DFT results

La4MnZn (C2/m)
functional: r2SCAN
Zn NQCC (absolute value): 5.40 MHz
highest ν_NQR(Zn): 1.58 MHz

MgHf2TiN4 (Imma, No. 74)
functional: r2SCAN
Ti NQCC (absolute value): 4.85 MHz
highest ν_NQR(Ti): 1.04 MHz

Ba2ZnZrSe5 (Cmc21, No. 36)
functional: r2SCAN+rVV10
Zr NQCC (absolute value): 27.0 MHz
highest ν_NQR(Zr): 7.93 MHz

CaRu2Zn3 (P6/mmm, No. 191)
functional: r2SCAN
Ru NQCC (absolute value): 96.5 MHz
highest ν_NQR(Ru): 28.9 MHz
main component V_zz of the EFG tensor at Zn: 7.77 ×10²¹ V/m²
EFG asymmetry (Zn): 0.32
Zn NQCC (absolute value): 22.9 MHz
highest ν_NQR(Zn): 6.75 MHz

La3Zn2In (Cmmm)
functional: r2SCAN
In NQCC (absolute value): 71.1 MHz
highest ν_NQR(In): 11.2 MHz

PdAuBi6 (R-3, No. 148)
functional: r2SCAN+rVV10
Bi NQCC (absolute value): 199 MHz
highest ν_NQR(Bi): 32.4 MHz

KNaPbCl6 (P-31c, No. 163)
functional: r2SCAN+rVV10
Na NQCC (absolute value): 0.567 MHz
highest ν_NQR(Na): 0.283 MHz
main component V_zz of the EFG tensor at Pb: -0.50 ×10²¹ V/m²
EFG asymmetry (Pb): 0.00
main component V_zz of the EFG tensor at Cl: 18.9 ×10²¹ V/m²
EFG asymmetry (Cl): 0.14

Rb2VS3 (Cmcm, No. 63)
functional: r2SCAN+rVV10
V NQCC (absolute value): 10.5 MHz
highest ν_NQR(V): 2.25 MHz